Simulation summary

- orthorhombic strontium peroxide in #71: AFQMC on cohesion (against r2SCAN) AFQMC correction to the cohesive energy -0.09 eV/atom